compound; space group; measured; method; result
Hf-Cr-Ga compound Hf6CrGa2; P-62m; -; r2SCAN + spin-orbit coupling; "MAE per unit volume 0.35 MJ/m³; magnetocrystalline energy 0.38 meV per magnetic atom"
vanadium copper antimonide V2CuSb3; P-4m2; -; r2SCAN + spin-orbit coupling; "MAE per unit volume -1.67 MJ/m³; magnetocrystalline energy -0.58 meV per magnetic atom; magnetization due to electron spin 0.22 T"
cesium manganese oxide CsMn3O6; C2; -; r2SCAN + spin-orbit coupling; "MAE per unit volume 0.73 MJ/m³; magnetocrystalline energy 0.24 meV per magnetic atom"
yttrium iron silicide YFe10Si2; Immm; YFe10Si2 (ThMn12 type, I4/mmm): saturation moment per atom = 1.004 μB (293 K); r2SCAN + spin-orbit coupling; "MAE per unit volume 0.011 MJ/m³; magnetocrystalline energy 0.0012 meV per magnetic atom; magnetization due to electron spin 1.68 T"
2H-barium manganite; P6_3/mmc; -; r2SCAN + spin-orbit coupling; "MAE per unit volume -0.32 MJ/m³; magnetocrystalline energy -0.14 meV per magnetic atom"
KCr3Se3; P63/m; -; r2SCAN + spin-orbit coupling; "MAE per unit volume -0.72 MJ/m³; magnetocrystalline energy -0.24 meV per magnetic atom"
sodium silver ruthenium chloride NaAgRuCl6; P-31c; -; r2SCAN + spin-orbit coupling; "MAE per unit volume 0.34 MJ/m³; magnetocrystalline energy 0.45 meV per magnetic atom"
V-Cr-Al compound V5Cr6Al; Immm; -; r2SCAN + spin-orbit coupling; "MAE per unit volume 0.045 MJ/m³; magnetocrystalline energy 0.0040 meV per magnetic atom; magnetic anisotropy field H_K 0.22 T; hardness parameter κ 0.46; upper limit of the energy product 51 kJ/m³; magnetization due to electron spin 0.51 T"
Fe-Co-Pt compound Fe2Co3Pt4; C2/m; -; r2SCAN + spin-orbit coupling; "MAE per unit volume 5.78 MJ/m³; magnetocrystalline energy 0.87 meV per magnetic atom; magnetic anisotropy field H_K 11 T; hardness parameter κ 2.03; upper limit of the energy product 351 kJ/m³; magnetization due to electron spin 1.33 T"
Rh-Pt compound RhPt3; I4/mmm; -; r2SCAN + spin-orbit coupling; "MAE per unit volume 4.44 MJ/m³; magnetocrystalline energy 1.7 meV per magnetic atom; magnetic anisotropy field H_K 31 T; hardness parameter κ 6.49; upper limit of the energy product 26 kJ/m³; magnetization due to electron spin 0.36 T"
cesium iron sulfide CsFeS2; Immm; -; r2SCAN + spin-orbit coupling; "MAE per unit volume 0.14 MJ/m³; magnetocrystalline energy 0.10 meV per magnetic atom"
V6PtAs; Pm-3; -; r2SCAN + spin-orbit coupling; "MAE per unit volume 0.14 MJ/m³; magnetocrystalline energy 0.048 meV per magnetic atom"